{"compound": "Cd₄HgSe₂Te₃", "space_group": "Imm2, #44", "method": "DFT-PBE", "unit cell volume [Å³]": 683.1, "number of formula units Z": 2, "volume per atom [Å³]": 34.15}
{"compound": "MoCl₄", "space_group": "C2/m, #12", "method": "rev-vdW-DF2", "unit cell volume (20 atoms) [Å³]": 452.8}
{"compound": "C₆H₆AgLiN₄", "space_group": "P2₁/c, #14", "method": "r2SCAN+rVV10", "unit cell volume [Å³]": 885.6, "number of atoms in the cell": 72, "volume per atom [Å³]": 12.30}
{"compound": "β-FeSO₄", "method": "rev-vdW-DF2", "unit cell volume [Å³]": 284.4, "number of atoms in the cell": 24}
{"compound": "hexagonal close-packed Mo", "method": "DFT (r2SCAN)", "unit cell volume [Å³]": 32.03, "number of atoms in the cell": 2}
{"compound": "ScRh3", "space_group": "Pm-3m", "method": "rVV10", "unit cell volume [Å³]": 62.03, "number of atoms in the cell": 4}
{"compound": "Pb₆STe₄Se", "space_group": "Cm, #8", "method": "GFN1-xTB (tight binding)", "unit cell volume [Å³]": 673.8, "number of atoms in the cell": 24}
{"compound": "MoOSe", "space_group": "P213", "method": "DFT-PBEsol", "unit cell volume [Å³]": 172.1, "number of formula units Z": 4}